First-principles data

crystal	symmetry	functional	result
lithium manganese tin oxide (LiMnSnO$_4$)	Imma	PBE+U	unit cell volume (28 atoms) 336.3 Å³
Ge1 O2	P2$_1$/c	PET-OMAD-S (machine-learned potential)	cell volume V 681.6 Å³; number of formula units Z 16
O1 S1 Sr2	Pmma	MACE-MPA-0 (machine-learned potential)	volume of the conventional unit cell (8 atoms) 180.1 Å³; volume per atom 22.51 Å³
lead cadmium zinc selenide (Pb$_2$Cd$_2$ZnSe$_5$)	Cm	r²SCAN	cell volume V 609.8 Å³; number of formula units Z 2
Fe5Ga	P-3m1	BEEF-vdW	volume of the unit cell 72.54 Å³; number of atoms in the cell 6
C1 Ge3 Si2	P3m1	SG4	unit cell volume 107.4 Å³; number of formula units Z 1
La$_3$Bi$_7$ intermetallic	Cmmm	r²SCAN	volume of the unit cell 640.7 Å³; number of atoms in the cell 20
GaAl2PAs2	I-4m2	PBEsol	volume of the conventional unit cell 264.0 Å³; number of atoms in the cell 12; volume per atom 22.00 Å³
hafnium titanium nitride (HfTi$_2$N$_2$)	Immm	r²SCAN	volume of the conventional unit cell 123.3 Å³; number of atoms in the cell 10; volume per atom 12.33 Å³
As2 Ga4 S3	Cmc2$_1$	r2SCAN+rVV10	cell volume V 808.6 Å³; number of atoms in the cell 36
Hf2 O8 Si1 Zr1	P2	MACE-MPA-0 (machine-learned potential)	cell volume V (Z = 1) 154.9 Å³; volume per atom 12.91 Å³
AgNi$_2$Al intermetallic	F-43m	EAM (force field)	conventional cell volume 225.3 Å³; number of formula units Z 4
YPt8Cu4	I4/mmm	r²SCAN	conventional cell volume 392.6 Å³; number of formula units Z 2
Ta3GaC2	P63/mmc	r²SCAN	unit cell volume 157.3 Å³; number of formula units Z 2
francium telluride (Fr$_2$Te)	Pnma	r2SCAN+rVV10	conventional cell volume 623.5 Å³; number of formula units Z 4; volume per atom 51.96 Å³
MgZn	Cmcm	r²SCAN	unit-cell volume 141.7 Å³; number of atoms in the cell 8
CoCu$_3$Sn$_6$ intermetallic	P2$_1$/c	PET-OMat-S (machine-learned potential)	cell volume 407.9 Å³; number of formula units Z 2
CdGa4As4Se	R3m	r2SCAN+rVV10	conventional cell volume (hexagonal axes, Z = 3) 705.3 Å³; volume per atom 23.51 Å³
LaZnGa$_3$ intermetallic	I4mm	r²SCAN	unit-cell volume 198.3 Å³; number of atoms in the cell 10
cadmium copper selenide (CdCuSe$_2$)	R3m	PBE	volume of the conventional unit cell (hexagonal axes, 12 atoms) 309.0 Å³
potassium copper bromide (K$_2$CuBr$_4$)	P4/mmm	r2SCAN+U+rVV10	unit cell volume (7 atoms) 229.2 Å³
L21 Ni$_2$ZnGe	-	r²SCAN	cell volume 188.8 Å³; number of atoms in the cell 16
Mg$_3$PdCu$_8$ intermetallic	P-4m2	EAM (force field)	unit cell volume 176.0 Å³; number of atoms in the cell 12; volume per atom 14.67 Å³
rubidium strontium osmium oxide (Rb$_2$SrOsO$_6$)	Fm-3m	r²SCAN	volume of the conventional unit cell 643.3 Å³; number of formula units Z 4; volume per atom 16.08 Å³